Calculated properties

monoclinic Sr₅MgO₆ (space group C2/m) by rigid-ion Morse (force field) → cell volume V 378.8 Å³, number of formula units Z 2
trigonal KNb(CN)₃ (space group P-3m1) by r²SCAN → conventional cell volume (16 atoms) 281.3 Å³
NiAlW2O8 (space group P1) by r2SCAN+U → conventional cell volume 247.9 Å³, number of formula units Z 2, volume per atom 10.33 Å³
β-Ge₃N₄ (space group P6₃/m) by PET-OMat-S (machine-learned potential) → cell volume (14 atoms) 177.9 Å³, volume per atom 12.70 Å³
ZrTiPt2Se6Te2 (space group Cm) by r2SCAN+D3(BJ) → volume of the unit cell 572.0 Å³, number of atoms in the cell 24
GeBi2Se2Te2 (space group I-4m2) by PET-MAD-S 1.6 (machine-learned potential) → volume of the conventional unit cell 422.0 Å³, number of formula units Z 2
monoclinic Ti₆C₅O (space group C2/m) by r²SCAN → volume of the unit cell 241.4 Å³, number of formula units Z 2
tetragonal BaMnSbP (space group P4/nmm) by r²SCAN → volume of the unit cell (Z = 2) 214.9 Å³, volume per atom 26.86 Å³
monoclinic Mg₂CdTeSe₂ (space group P2₁) by r2SCAN+D3(BJ)-ATM → unit-cell volume (Z = 2) 347.5 Å³
orthorhombic Ba₂LuMn₃O₇ (space group Pmmm) by PBE+U → unit cell volume (Z = 1) 186.2 Å³
cubic RbK₂P (space group Fm-3m) by r²SCAN → volume of the conventional unit cell (Z = 4) 510.3 Å³, volume per atom 31.90 Å³
cubic Li₂PdGa (space group F-43m) by GGA-PBEsol → cell volume V 217.1 Å³, number of atoms in the cell 16, volume per atom 13.57 Å³
tetragonal Fe₃IrAl₄ (space group P4/mmm) by MACE-MPA-0 (machine-learned potential) → volume of the conventional unit cell (Z = 1) 98.17 Å³
monoclinic RbK₃S₆ (space group Cm) by r2SCAN+rVV10 → cell volume 541.0 Å³, number of formula units Z 2
hexagonal Cs₄Na₂PAs (space group P-6m2) by GGA-PBEsol → conventional cell volume 303.1 Å³, number of formula units Z 1
tetragonal Cd₅S₄Se (space group I4/mmm) by GGA-PBE → cell volume 430.8 Å³, number of formula units Z 2